When CsK$_2$Bi (space group Fm$\bar{3}$m, #225) is calculated with HSEsol, the net magnetic moment is 0.00 μB per atom.